r²SCAN, on the structure from HSE06, of the electrons alone, at long wavelengths gives KBeAs in Pnma, No. 62 a refractive index in r2SCAN of 2.308 and a birefringence in r2SCAN of 0.580.
Measurements on MgTiO3 (R-3) find a refractive index of 2.19 (geikielite (hexagonal), mean index). r²SCAN, on the structure from HSE06, of the electrons alone, at long wavelengths predicts that geikielite (magnesium metatitanate) in R-3, No. 148 has a refractive index in r2SCAN of 2.088 and a birefringence in r2SCAN of 0.268.